DFT results

LaNiCuAl2 (space group #129) by r²SCAN => computed energy gap 0.0 eV
Mg6Ag5Bi (space group Immm) by r²SCAN => orbital-resolved DOS at E_F for Ag 4d (eV⁻¹ per Ag atom) 0.024, orbital-resolved DOS at E_F for Bi 6s (eV⁻¹ per Bi atom) 0.027, orbital-resolved DOS at E_F for Bi 6p (eV⁻¹ per Bi atom) 0.33
Cd2ZnS3 (space group #44) by r²SCAN (remark: signs depend on the cell's orientation) => second-harmonic generation coefficient d32 -14.8 pm/V, second-harmonic generation coefficient d31 13.0 pm/V, second-harmonic generation coefficient d33 -0.61 pm/V
CuMnSbS4 (space group #74) by r²SCAN => ρ × λ (worst axis) 40.0 ×10⁻¹⁶ Ω m², spin polarization P of the electric current -15 %
CrMoO4 (space group #15) by r²SCAN+U => mean combined spin moment of each Cr atom and the polarization it induces 4 μB
Y2HfSi (space group #139) by r²SCAN => volume per atom 26 Å^3/atom
GaAlP2 (space group I-42d), interstitial P by r²SCAN with HSE06 band edges (remark: further charges may be stable) => (0/-) CTL above the VBM 1.36 eV, (0/-) CTL below the CBM 0.92 eV
In2SnBi3 (space group P21/m) by r²SCAN+rVV10 => ⟨V_Bader⟩(In) 25.4 Å^3, ⟨V_Bader⟩(Sn) 28.7 Å^3, ⟨V_Bader⟩(Bi) 32.5 Å^3
(11-21) MoNiP surface (space group #189) by r²SCAN => nitrogen adsorption energy calculated with the r²SCAN functional -1.49 eV, oxygen adsorption energy calculated with the r²SCAN functional -1.37 eV, nitrogen adsorption energy minus oxygen adsorption energy with the r2SCAN meta-GGA functional -0.12 eV
magnesium aluminium oxide spinel (space group #227) by GGA-PBEsol => formation energy -3.0 eV atom⁻¹; vs expt.: formation enthalpy -549.5 kcal/mol (spinel, 298.15 K, activity-corrected Al-Mg melt equilibrium)
C9H10AsNO4 (space group #2) by HSE06 => computed energy gap 4.0 eV
indium gallium zinc oxide (InGaZnO4) (space group #10), complex of substitutional Li on the Zn site and an In monovacancy (Li_Zn–V_In), an ordered alloy by PBE0 (remark: Li_Zn–v_In can rearrange into a lower defect) => binding energy E_b for Li_Zn⁻ + V_In²⁻ -> (Li_Zn-V_In)³⁻ (positive means attraction) -0.17 eV
La2AuO2 (space group #139) by r²SCAN => K_0 70 GPa
(10-12) LaAuGe surface (space group #186), outermost layer a half layer of Au, subsurface Ge and 2 La and, on the other side, outermost layer a half layer of Au, subsurface Ge by r²SCAN => average surface formation energy 1.06 J/m2, directionally averaged mean tensile surface stress f 0.6 N/m
NiTi (space group Pnma), (100) surface, 10.2 Å film by OFR2 => computed energy gap 0.0 eV; vs expt.: bulk NiTi (austenite, Pm-3m): band gap 0 eV (metallic, no gap)
Ag2ZnIn2S5 (space group #8) by a fit to the RPA's screening (on r²SCAN's bands) => screening wave vector 1.23 Å⁻¹
Ag2AlF5 (space group #71) by HSE06 => computed minimum direct band gap 3.537 eV
Cu2MgSiS4 (space group I-42m) by r²SCAN => shear modulus of elasticity 32.3 GPa, modulus of elasticity 85.6 GPa, Poisson's ratio ν 0.32, crystal density 3.44 g/cm3, K 81.1 GPa, universal elastic anisotropy (A_U) 0.75; vs expt.: Cu2MgSiS4 (phase not stated): density 3.392 g/cm³ (X-ray density, orthorhombic)
LaRh2Ge2 (space group #139) by r²SCAN => net magnetic moment μ 0.0 μB/atom
InRhF6 (space group #12), free-standing 2D crystal, 1 layer by PET-MAD-S 1.6+D3(BJ) (machine-learned potential) => cleavage energy 0.4 J/m2
BeGa2S4 (space group I-4) by r²SCAN => NN Be–S separation 2.13 Å, NN Ga–S separation 2.28 Å
Mn8N (space group #139) by r²SCAN => electric field gradient V_zz at N -0.74 ×10²¹ V/m², EFG asymmetry (N) 0.00, unsigned quadrupole coupling constant (QCC) of N 0.365 MHz, max. NQR freq. (N) 0.273 MHz
Tl2CrSnBr6 (space group #2) by r²SCAN+U+rVV10 => energy above the hull (EAH) 49 meV/atom, crystal density 5.53 g/cm3, spin-orbit-corrected formation energy per atom -0.842 eV atom⁻¹
P63/mmc AlTi4N3(0001) on Pnma YF3(010) by r²SCAN+rVV10 with HSE06 band edges (remark: this method failed a lab check: a barrier's change between two metals on one substrate) => electron barrier height 3.02 eV, hole barrier height 7.30 eV